## La2Ir3PdSn4 (P-4m2)
DFT (r2SCAN) results
reflectivity at 450 nm: 41 %
reflectivity at 550 nm: 45 %
reflectivity at 633 nm: 48 %
reflectivity at 650 nm: 49 %

## EuGa2Se4 (Cccm)
hybrid DFT (HSE06) results
theoretical bandgap energy: 1.89 eV

## cubic TiC (100) covered by cubic NdB6 (111)
r2SCAN+rVV10 results
work of separation W_sep: 1.85 J m⁻²
smallest cross-interface atomic separation: 1.65 Å
work function of NdB6 minus that of TiC: -0.645 eV

## Ba2Au2In3 (C2/m)
DFT (r2SCAN) results
principal EFG component V_zz at the Ba site: -11.8 ×10²¹ V/m²
asymmetry parameter of the electric field gradient at Ba: 0.83
absolute value of the nuclear quadrupole coupling constant of barium: 67.4 MHz
highest pure quadrupole resonance frequency of barium: 37.4 MHz

## non-crystalline 76ZnO·24MgO
r2SCAN+rVV10 results
remark: a learned potential made the glass
high-frequency relative permittivity (ε_∞): 3.90
static dielectric constant ε_0: 11.4

## SO3 (P21/c), +2% uniaxial strain along [001]
DD-RSH-CAM results
theoretical bandgap energy: 10.75 eV

## Zn2RuCl8 (P-1)
r2SCAN+rVV10 results
volume per atom: 22.7 Å^3/atom

## C9H16CuN2O7 (P-1)
r2SCAN+rVV10 results
[10−1] hole mass: 7.1 m₀

## BaRh2Ge2 (I4/mmm), negative charge carriers (e⁻)
r2SCAN+SOC results
remark: The undoped crystal's own electrons and holes change the coefficient by 10 μV/K or more up to 10²⁰ per cm³ at 300 K, up to 10²¹ at 600 K and up to 10²¹ at 900 K, and the second set's often at heavier doping and lower temperature too. Those values hang on the overlap, and on giving electrons and holes the same relaxation time. HSE06 gives these bands no gap
Seebeck coefficient (1e+18 cm⁻³ doping, 600 K): -3 uV/K
Seebeck coefficient (1e+19 cm⁻³ doping, 600 K): -3 uV/K
Seebeck coefficient (1e+20 cm⁻³ doping, 600 K): -3 uV/K
Seebeck coefficient (1e+21 cm⁻³ doping, 600 K): -8 uV/K

## Ga2SiSe (I-42d)
hybrid DFT (HSE06) results
theoretical minimum direct band gap: 1.78 eV
crystal density: 4.38 g/cm^3
formation energy ΔE_cp relative to the most competing phases: 43 meV per atom

## BaSrMgTe3 (Pnma)
r2SCAN+rVV10 results
energy above the convex hull: 31 meV per atom
cohesive energy per atom: 3.95 eV/atom
crystal density: 4.95 g/cm^3
formation energy with SOC: -1.692 eV/atom

## lanthanum nickel manganese oxide (Fm-3m)
r2SCAN+U results
mean La Bader volume: 17.4 Å³
mean Ni Bader volume: 7.5 Å³
mean Mn Bader volume: 6.2 Å³
mean O Bader volume: 11.0 Å³

## Fe2SnI8 (C2/m)
r2SCAN+U+rVV10 results
energy above the convex hull: 116 meV per atom
crystal density: 4.59 g/cm^3
formation energy with SOC: -0.292 eV/atom

## VTiCN (P2/m)
HISS results
theoretical bandgap energy: 0.00 eV

## NaAg2LuF8 (I422)
hybrid DFT (HSE06) results
theoretical minimum direct band gap: 3.20 eV

## HfPt5Al4 (P4/mmm)
DFT (LDA) results
remark: doubtful: it includes the strain energy of another functional's geometry
E_f: -0.97 eV/atom

## elpasolite-type (NH4)2NaCrF6
r2SCAN+U results
N_v at room temperature: 3.4e+21 cm^-3
energy offset ΔE to the next same-spin valence band: 0.00 eV
depth of the opposite-spin valence-band top below the VBM: 2.23 eV

## HfTi2Se, (110) thin film, slab thickness of about 10 Å, indexed in the ordered cell, Ti atoms nearest the surface replaced with Mn
DFT (r2SCAN) results
remark: doubtful
near-Fermi-level density of states (DOS, window half-width ≈ 0.2 eV): 0.552 states/eV per atom
spin polarization near the Fermi level: 4.85 %
largest on-site spin moment: 4.011 μ_B

## Mg3ZnS4 (P-43m), at 600 K
DFT (r2SCAN) results
50% thermal conductivity accumulation frequency at 100 nm grain size: 85 1/cm
90% thermal conductivity accumulation frequency at 100 nm grain size: 186 1/cm

## Cu2HgSiS4 (Pmn21), Hg on Cu's site, in the growth that favours it most
r2SCAN with HSE06 band edges results
remark: further charges may be stable
formation energy E_f of the defect with charge +1 for a Fermi level at the top of the valence band: -0.19 eV
formation energy E_f of the defect with charge -1 for a Fermi level at the top of the valence band: 2.99 eV

## La2Ag4InSn3 (P-4m2)
DFT (r2SCAN) results
principal EFG component V_zz at the La site: 6.09 ×10²¹ V/m²
asymmetry parameter of the electric field gradient at La: 0.37
absolute value of the nuclear quadrupole coupling constant of lanthanum: 30.3 MHz
highest pure quadrupole resonance frequency of lanthanum: 6.41 MHz
principal EFG component V_zz at the In site: -11.2 ×10²¹ V/m²
asymmetry parameter of the electric field gradient at In: 0.00

## BaCaFe4O7 (Cc)
hybrid DFT (HSE06) results
theoretical bandgap energy: 2.36 eV

## cubic CdF2 (110)/chalcopyrite CuBS2 (101) heterojunction
r2SCAN+rVV10 with HSE06 band edges results
valence-band offset (CdF2 minus CuBS2): -3.36 eV
conduction-band offset (CdF2 minus CuBS2): -0.869 eV

## Rb2LiRuF6 (Fm-3m)
DFT (r2SCAN) results
energy offset ΔE to the next same-spin valence band: 0.00 eV